First-principles data

scandium iron cobalt carbide ScFe₂CoC (P4/mmm) by DFT (r2SCAN) → E_f -0.06 eV/atom
L12 NiAu₃ by DFT (r2SCAN) → E_f 0.12 eV/atom
rubidium copper chloride Rb₂CuCl₃ (Pnma) by r2SCAN+rVV10 → E_f -1.74 eV/atom
K2PbZn2S4 (C2/m) by DFT (r2SCAN) → E_f -1.05 eV/atom
yttrium cobalt iron germanide YCoFeGe₂ (I4̄m2) by MACE-MPA-0 (machine-learned potential) → E_f -0.55 eV/atom
KBaPO4 (Pnma) by DFT (r2SCAN) → E_f -2.90 eV/atom
Zr₂TaNb₂VN₂ (I4mm) by DFT (PBEsol) → E_f -0.94 eV/atom
post-perovskite ferric oxide by r2SCAN+U → E_f -1.53 eV/atom [expt.: Fe2O3 (hematite, R-3c): formation enthalpy = -196.5 kcal/mol (298 K)]